Calculations on the amorphous Sn0.6La0.4O1.8/4H-SiC insulator-semiconductor interface with r²SCAN with hybrid band edges (remark: a learned potential made the glass; this method failed a lab check: barrier for electrons) yield an electron tunneling barrier of -1.04 eV.

With DFT-r2SCAN, we obtain for crystalline Mo3Tl on amorphous ZrO2, with 2 O/nm² at the interface (remark: a learned potential made the glass; this method failed its lab check) a Φ_m,eff of 4.055 eV.

With DFT-r2SCAN, we obtain for YO2 in Fm-3m a density of 5.078 g/cm³, a mean nearest-neighbour (NN) spacing of 2.342 Å, a unit-cell edge length a of 5.408 Å and a min. NN distance for Y of 2.342 Å.

Calculations on ZnCo6Sc12 in Im-3 with DFT-r2SCAN yield a number of electrons per f.u. not assigned to any atom of 1.18.

Calculations on Sn2O(C4O4)·H2O in C2/m with r²SCAN+rVV10 yield a band-gap shift per unit pressure of -120 meV/GPa, a computed V(dE_g/dV) of 3.41 eV, a computed volume deformation potential of the minimum direct band gap of 3.80 eV and an inverse volume compressibility of 28.5 GPa.

Calculations on BaSrAl4 in Imm2 with DFT-PBEsol yield a lowest q = 0 optical phonon frequency ν_opt (minus sign if imaginary) of 88.63 1/cm, a total EPC strength λ of 0.141 and an average distance an electron travels between collisions at room temperature of 19.27 nm.

With DFT-r2SCAN, we obtain for ZnCaOS in P63mc a Ca-projected ⟨ω_ph⟩ of 204 1/cm, a Zn-projected ⟨ω_ph⟩ of 160 1/cm, an O-projected ⟨ω_ph⟩ of 395 1/cm and a S-projected ⟨ω_ph⟩ of 248 1/cm.

Calculations on the (110) surface of Ru2Pt2NiAl5 in P4/mmm (6.4 Å film) with DFT-PBEsol yield a vacuum work function of 4.8 eV.

Calculations on Mo4GdNa5O16 in I41/a with DFT-r2SCAN yield an ab-plane effective electron mass of 4.5 m_e and a m_e* along c of 8.3 m_e.

Calculations on Pb(Bi) in Bi2CaO4 in C2/c (8f site at (0.08, 0.26, 0.99), most favorable growth conditions for the defect) with r²SCAN with HSE06 band edges yield a formation energy (E_F = E_g/2) of 0.25 eV.

Calculations on ZrRu2Ge in Fm-3m with DFT-HSE06 yield a computed E_g of 0.6 eV.

With r²SCAN+rVV10, we obtain for Ag2CdSnTe4 in I-42m an energy above the convex hull of 26 meV per atom, a crystal binding energy relative to isolated atoms of 2.87 eV atom⁻¹, a density of 5.97 g/cm³ and a formation energy per atom including spin-orbit coupling of -0.217 eV atom⁻¹.

With DFT-r2SCAN, we obtain for Fe2Hf3Sc2 in C2/m an avg. Bader charge (Sc) of 1.32 e, an avg. Bader charge (Hf) of 0.52 e and an avg. Bader charge (Fe) of -2.11 e.

With DFT-r2SCAN, we obtain for LaAl4Si3 in R-3 a density of 3.27 g/cm³, an E_hull (compound itself excluded from the hull) of 108 meV per atom, a crystal binding energy relative to isolated atoms of 4.22 eV atom⁻¹ and a DOS(E_F) of 0.35 per eV per atom.

Calculations on Tl4TeSe in P21/m with r²SCAN+rVV10 yield an E_form of -0.4 eV atom⁻¹.

Calculations on Y2Zn2Ge3 in Cmcm with DFT-r2SCAN yield an EFG tensor eigenvalue V_zz for Zn of 3.24 ×10²¹ V/m², an asymmetry parameter of the electric field gradient at Zn of 0.76, an absolute value of the nuclear quadrupole coupling constant of zinc of 9.55 MHz and a highest Zn NQR frequency of 2.63 MHz.